DFT results

formula  space group  case  functional  remark  result
Na3Pu2F12  P1  -  DFT-r2SCAN  the magnetic order is undecided  net magnetic moment 0.41 μB/atom
LiCa2Ag2  Immm  -  DFT-r2SCAN  -  phonon-limited resistivity at 300 K along the best direction in r2SCAN 10.13 μΩ cm; ratio of the highest to the lowest resistivity by direction in r2SCAN 1.72; phonon-limited resistivity at 77 K by Ziman's formula in r2SCAN 2.49 μΩ cm; rise of the phonon-limited resistivity with temperature at 300 K in r2SCAN 0.351 % per K; Drude lifetime of the electrons at 300 K in r2SCAN 16.0 fs; plasma energy in r2SCAN 4.96 eV
SrAgP  P6_3/mmc  -  DFT-HSE06  -  calculated least direct gap 0.90 eV
NbSSe  R3m  sheet, 4 layers  PBE+D3(BJ)  -  cleavage energy 0.61 J/m2